Calculated properties

Zn2SSe (Pm) was studied in Stillinger-Weber (force field), where its volume of the unit cell (16 atoms) equals 342.7 Å³.
B1 TiC was studied in revTPSS, where its volume of the unit cell equals 80.73 Å³, its number of atoms in the cell equals 8 and its volume per atom equals 10.09 Å³.